ScWN3 in R3c, holes | HSE06 with spin–orbit coupling | maximum power factor per unit relaxation time (PF/τ) at room temperature 54 ×10¹⁰ W/(m K² s) | maximum power factor per unit relaxation time (PF/τ) at 600 K 77 ×10¹⁰ W/(m K² s) | maximum power factor per unit relaxation time (PF/τ) at 900 K 78 ×10¹⁰ W/(m K² s)